Computed values

dolomite MgCaC2O6 / PBEsol / softest optical mode frequency at q = 0 (negative if unstable): 151.0 cm^-1 / directionally averaged lattice thermal conductivity κL at 300 K: 6.951 W/(m K) / κL (⊥ c, 300 K): 7.371 W/(m K) / c-axis component of the lattice thermal conductivity tensor at 300 K: 6.110 W/(m K) / orientation-averaged phonon thermal conductivity at 300 K for isotopically pure material: 6.994 W/(m K) [measured: thermal conductivity = 5.51 W/(m K) (dolomite, 293 K), thermal conductivity = 4.7 W/(m K) (dolomite, single crystal, in the basal plane, 298 K), thermal conductivity = 4.3 W/(m K) (dolomite, single crystal, along c, 298 K)]
rhombohedral AlGdO3 [#167] / HSE06 / ion-clamped dielectric constant: 4.00 / optical refractive index: 2.00 / optical birefringence: 0.036 / reflectance in the transparent region below the gap: 0.111 / electronic polarizability: 6.14 Å³ per formula unit
orthorhombic TlRu2Th2 [#65] / r²SCAN / position of the reflectivity dip: 600 nm / dip reflectance: 50 %
monoclinic AlMg11Ba [#12] / r²SCAN / Al quadrupolar coupling magnitude: 2.22 MHz / highest ν_NQR(Al): 0.591 MHz